Computed values

rhombohedral thallium bismuth disulfide (TlBiS2) (R-3m), Pb_Bi, growth conditions most conducive to defect formation by r2SCAN+rVV10 with HSE06 band edges → defect formation energy ΔH_D,q (q = 0, E_F = E_V) 0.28 eV, defect formation energy ΔH_D,q (q = -1, E_F = E_V) 0.28 eV
tetragonal AlInMgTe4 (I-4), Cr_Mg, growth conditions most conducive to defect formation by r2SCAN+rVV10 with HSE06 band edges → defect formation energy ΔH_D,q (q = +3, E_F = E_V) 1.02 eV, defect formation energy ΔH_D,q (q = +2, E_F = E_V) 0.33 eV, defect formation energy ΔH_D,q (q = +1, E_F = E_V) 0.29 eV, defect formation energy ΔH_D,q (q = 0, E_F = E_V) 0.79 eV, defect formation energy ΔH_D,q (q = -1, E_F = E_V) 2.21 eV
chalcopyrite lithium aluminum ditelluride, Li_i, growth conditions most conducive to defect formation by r2SCAN+rVV10 with HSE06 band edges (remark: further charges may be stable) → defect formation energy ΔH_D,q (q = +1, E_F = E_V) -0.82 eV
tetragonal strontium hafnium oxide, La_Sr, growth conditions most conducive to defect formation by r2SCAN with HSE06 band edges (remark: further charges may be stable; The perfect crystal gains by a distortion that a defect or a carrier set off in another calculation, so it is probably unstable at 0 K, and these numbers are for the undistorted form) → defect formation energy ΔH_D,q (q = +1, E_F = E_V) -4.48 eV
monoclinic BiSb7Te12 (C2/m), Bi_Sb, Wyckoff position 8j (0.15, 0.38, 0.19), chemical potential limit giving the lowest defect formation energy by r2SCAN+rVV10 with HSE06 band edges → defect formation energy ΔH_D,q (q = 0, E_F = E_V) 0.00 eV
monoclinic CaS3O10 (P21/c), N_O, Wyckoff 4e, fractional coordinates (0.18, 0.65, 0.35), defect formation energy minimized over allowed chemical potentials by r2SCAN with HSE06 band edges → defect formation energy ΔH_D,q (q = +1, E_F = E_V) 3.02 eV, defect formation energy ΔH_D,q (q = 0, E_F = E_V) 3.27 eV, defect formation energy ΔH_D,q (q = -1, E_F = E_V) 5.56 eV
yttrium aluminium monoclinic (Y4Al2O9), Y_i, growth conditions most conducive to defect formation by r2SCAN with HSE06 band edges → defect formation energy ΔH_D,q (q = -3, E_F = E_V) 22.04 eV
tetragonal GaInCuAgTe4 (I-4), Sn_In, growth conditions most conducive to defect formation by r2SCAN+rVV10 with HSE06 band edges → defect formation energy ΔH_D,q (q = +1, E_F = E_V) 0.10 eV, defect formation energy ΔH_D,q (q = 0, E_F = E_V) 0.78 eV, defect formation energy ΔH_D,q (q = -1, E_F = E_V) 1.79 eV
Ag2Al2Se3S (C2), Si on Al's site, in the growth that favours it most by r2SCAN with HSE06 band edges → defect formation energy ΔH_D,q (q = +1, E_F = E_V) -0.67 eV, defect formation energy ΔH_D,q (q = -1, E_F = E_V) 3.82 eV
tetragonal WSc2O6 (P42/mnm), V_O, defect at 4f (0.29, 0.29, 0), synthesis conditions under which it forms most readily by r2SCAN with HSE06 band edges (remark: further charges may be stable) → defect formation energy ΔH_D,q (q = +2, E_F = E_V) -3.49 eV, defect formation energy ΔH_D,q (q = +1, E_F = E_V) -0.46 eV
tetragonal Cu3AsS4 (I-42m), F_S, growth conditions most conducive to defect formation by r2SCAN with HSE06 band edges (remark: further charges may be stable) → defect formation energy ΔH_D,q (q = -1, E_F = E_V) 1.35 eV
rhombohedral ordered SrSe0.75S0.25 (R-3m), Br_Se, growth environment most conducive to this defect, lattice site 6c (0, 0, 0.25) by r2SCAN+rVV10 with HSE06 band edges → defect formation energy ΔH_D,q (q = +1, E_F = E_V) -2.95 eV, defect formation energy ΔH_D,q (q = 0, E_F = E_V) 0.09 eV
orthorhombic La4SiO8 (Pnma), Al_Si, growth conditions most conducive to defect formation by r2SCAN with HSE06 band edges (remark: further charges may be stable) → defect formation energy ΔH_D,q (q = -1, E_F = E_V) 2.20 eV
Cd4BeS5 (I-4), V on Cd's site, in the growth that favours it most by r2SCAN with HSE06 band edges → defect formation energy ΔH_D,q (q = +3, E_F = E_V) -0.80 eV, defect formation energy ΔH_D,q (q = +2, E_F = E_V) -0.91 eV, defect formation energy ΔH_D,q (q = +1, E_F = E_V) -0.69 eV, defect formation energy ΔH_D,q (q = 0, E_F = E_V) 1.20 eV, defect formation energy ΔH_D,q (q = -1, E_F = E_V) 4.65 eV
monoclinic yttrium oxide fluoride (YOF) (P21/c), S_F, growth conditions most conducive to defect formation by r2SCAN with HSE06 band edges (remark: further charges may be stable) → defect formation energy ΔH_D,q (q = +3, E_F = E_V) -2.51 eV, defect formation energy ΔH_D,q (q = 0, E_F = E_V) 2.37 eV, defect formation energy ΔH_D,q (q = -1, E_F = E_V) 4.23 eV
tetragonal Zr3Ba4O10 (I4/mmm), F_O, Wyckoff 4e, fractional coordinates (0, 0, 0.21), defect formation energy minimized over allowed chemical potentials by r2SCAN with HSE06 band edges (remark: further charges may be stable) → defect formation energy ΔH_D,q (q = +1, E_F = E_V) -3.66 eV, defect formation energy ΔH_D,q (q = 0, E_F = E_V) 1.02 eV